First-principles data

formula	symmetry	case	theory	result
MgZn7O8	P3m1	(10-10) surface, ending in Zn2O2 over Zn2O2 and Zn2O2 and, on the other side, ending in MgZnO2 over Zn2O2	r²SCAN	mean E$_{surf}$ 1.19 J/m2; energy of filled surface states above the top of the valence band 0.46 eV; average of the principal surface stresses (mean of both faces, tension positive) -1.3 N/m
Sc$_3$GeS$_2$	Immm, orthorhombic	(011) slab, S-terminated, with Sc and S beneath and, on the other side, Sc-terminated, with Ge beneath	r²SCAN	mean E$_{surf}$ 1.22 J/m2; average of the principal surface stresses (mean of both faces, tension positive) 0.8 N/m
La$_4$MgCo	F-43m, cubic	(111) slab, Mg$_3$Co-terminated, with 3 La beneath and, on the other side, terminated by 3 La, with 3 La and La beneath	r²SCAN	mean E$_{surf}$ 0.81 J/m2; average of the principal surface stresses (mean of both faces, tension positive) 0.3 N/m
Y$_2$Co$_{12}$P$_7$	P-6, hexagonal	(0001) slab, YCo$_6$P$_4$-terminated, with YCo$_6$P$_3$ beneath and, on the other side, YCo$_6$P$_3$-terminated, with YCo$_6$P$_4$ beneath	r²SCAN	mean E$_{surf}$ 2.11 J/m2; average of the principal surface stresses (mean of both faces, tension positive) 2.1 N/m
UCr$_2$Al$_{20}$	Fd-3m, cubic	(100) slab, terminated by 4 Al, with Al beneath and, on the other side, terminated by 2 Al, with UAl$_4$ beneath	r²SCAN	mean E$_{surf}$ 1.26 J/m2; average of the principal surface stresses (mean of both faces, tension positive) 2.4 N/m
ordered W$_{0.25}$Mo$_{0.75}$Se$_2$	P-6m2, hexagonal	(0001) slab, Se-terminated, with Mo, Se, Se, Mo, Se, Se and W beneath and, on the other side, Se-terminated, with Mo, Se, Se and W beneath	r²SCAN+rVV10	mean E$_{surf}$ 0.20 J/m2; energy per unit area to cleave the crystal 24.8 meV/Å^2; average of the principal surface stresses (mean of both faces, tension positive) 0.0 N/m
BeZnSi2As4	I-4	(110) surface, ending in BeSiAs2 over ZnSiAs2 and, on the other side, ending in ZnSiAs2 over BeSiAs2	r²SCAN	mean E$_{surf}$ 0.87 J/m2; energy separation of unfilled surface states below the conduction-band bottom 0.82 eV; average of the principal surface stresses (mean of both faces, tension positive) 0.8 N/m
chalcopyrite InAlAs2	I-42d	(001) surface, ending in half a plane of InAl over 2 As	r²SCAN+rVV10	mean E$_{surf}$ 1.13 J/m2; energy separation of unfilled surface states below the conduction-band bottom 0.14 eV; average of the principal surface stresses (mean of both faces, tension positive) 0.3 N/m